{"formula": "ZnInGaSe3Te", "sg": "P1", "case": "-2.4% uniaxial strain along [100]", "xc": "DFT-HSE06", "volume [Å³ per atom]": 27.7}
{"formula": "SnO2(100) with a NaHoS2(10-14) overlayer", "xc": "r2SCAN+rVV10", "work of separation [J/m²]": 0.645, "shortest distance across [Å]": 2.34, "interface dipole [eV]": -1.01}